Calculated properties

Crystal; Symmetry; System; Functional; Result
HfSnS4; No. 156; under uniaxial strain of +3% in the [1-100] direction; HSE06+D3; "calculated minimum direct band gap 2.658 eV; elastic strain energy 7.948 meV/atom; tension-positive uniaxial stress 3.690 GPa"
InCdGaF6; No. 149; +2.4% equibiaxial strain in (0001); hybrid DFT (HSE06); calculated minimum direct band gap 3.810 eV
ordered InSe0.75S0.25; No. 160; +1% uniaxial deformation along [11-20], cell otherwise fixed; optB88-vdW; calculated minimum direct band gap 0.347 eV
CuBiO2; No. 12; -; r²SCAN+D4; calculated minimum direct band gap 1.766 eV
Ca3MgMo4O16; C2; +4.5% shear strain between [001] and [010]; DFT (PBEsol); calculated minimum direct band gap 2.898 eV
Na6CrS4; No. 186; collinear AFM, moments changing sign from one (0001) plane to the next; hybrid DFT (HSE06); "calculated minimum direct band gap 1.891 eV; largest local magnetic moment (spin contribution) 3.538 μ_B"
Nb2MoO8; No. 1; +1.6% equibiaxial strain in (001); DFT (r2SCAN); calculated minimum direct band gap 2.971 eV
ordered Ga0.75Al0.25P0.25As0.75; No. 25; +3% uniaxial deformation along [100], cell otherwise fixed; WC; calculated minimum direct band gap 0.698 eV
Mg2ZnS2Se; No. 107; -; DFT (PBEsol); calculated minimum direct band gap 1.552 eV
ordered HgS0.8Te0.2; No. 82; -; hybrid DFT (HSE06); calculated minimum direct band gap 0.235 eV
CaZn2O3; P3m1; -; GW (G0W0 from PBE); calculated minimum direct band gap 2.420 eV
CsRb2Au3Sb2; R-3m; -; HSE12; "calculated minimum direct band gap 1.840 eV; median optical transition energy E_med 3.773 eV"